Computed values

At the PET-OMat-S (machine-learned potential) level, CuMoF6 [P63/mmc] shows a volume of the unit cell (Z = 2) of 248.8 Å³.
According to r²SCAN, TlCu5Se3 [P4/mmm] has a unit cell volume (Z = 1) of 160.9 Å³ and a volume per atom of 17.88 Å³.
At the MACE-MPA-0 (machine-learned potential) level, Ti6CrNi5 [Cmmm] shows a volume of the unit cell of 328.3 Å³ and a number of atoms in the cell of 24.
According to r²SCAN, InGeSe [R-3m] has a cell volume V (hexagonal axes, Z = 6) of 507.6 Å³.
According to MACE-MPA-0 (machine-learned potential), Ta2Al [I4/mmm] has a volume of the conventional unit cell (6 atoms) of 103.1 Å³.
At the GGA-PBE level, Dy3Fe6Ga2 [Im-3m] shows a conventional cell volume (44 atoms) of 722.0 Å³.
According to PET-MAD-S 1.6+D3(BJ) (machine-learned potential), Ba2SrNAs [P4/mmm] has a volume of the unit cell (5 atoms) of 145.5 Å³.
According to PET-OMAD-S (machine-learned potential), SrSnO2 [P2_1/m] has a unit-cell volume of 160.7 Å³, a number of formula units Z of 2 and a volume per atom of 20.09 Å³.
At the r²SCAN+rVV10 level, LaZrTe3 [C2/m] shows a volume of the conventional unit cell (20 atoms) of 622.2 Å³.
According to GGA-PBE, Hf6ZrC7 [R-3m] has a unit-cell volume (hexagonal axes, 42 atoms) of 530.0 Å³.
At the GGA-PBEsol level, Co4W2SiGe3 [Amm2] shows a cell volume V of 258.1 Å³ and a number of formula units Z of 2.
At the r²SCAN+rVV10 level, AcBiFe2O6 [Cm] shows a conventional cell volume (20 atoms) of 251.2 Å³.
At the r²SCAN level, Au2Al3Ge [Pn-3m] shows a unit cell volume (12 atoms) of 220.9 Å³.
At the DFT-LDA level, SnGe [F-43m] shows a conventional cell volume of 226.5 Å³, a number of formula units Z of 4 and a volume per atom of 28.31 Å³.
According to GGA-PBEsol, Cr4Zn2CS [P-3m1] (remark: not the ground state) has a volume of the conventional unit cell (Z = 1) of 92.37 Å³ and a volume per atom of 11.55 Å³.
According to r²SCAN, PtNi5Al6 [Cmmm] has a volume of the unit cell (24 atoms) of 293.0 Å³.
According to r²SCAN, MgAgSb (magnesium silver antimonide) [F-43m] has a cell volume of 275.5 Å³ and a number of atoms in the cell of 12.
At the vdW-DF3-opt2 level, ScAg2 [I4/mmm] shows a volume of the unit cell (6 atoms) of 110.3 Å³.
According to GGA-PBE, CsLiCl2 [P4/nmm] has a conventional cell volume of 236.0 Å³ and a number of formula units Z of 2.
At the DFT-LDA level, NaTaOCl4 [C2] shows a cell volume V of 287.8 Å³ and a number of atoms in the cell of 14.
At the r²SCAN level, MoIr [Pm-3m] shows a cell volume (2 atoms) of 30.64 Å³ and a volume per atom of 15.32 Å³.
According to DFT-LDA, Li2BaS2 [P-3m1] has a unit cell volume (Z = 1) of 106.4 Å³.
At the MS-B86bl level, Sc6RuTeSe [P-6] shows a cell volume (Z = 1) of 193.2 Å³.
At the GGA-PBE level, vacancy-ordered double perovskite rubidium chloroplatinate shows a volume of the conventional unit cell (Z = 4) of 1066 Å³.